When FeCo6Ga3 (space group P21/m) is calculated with DFT-r2SCAN, the magnetic moment is 11.24 μB per formula unit.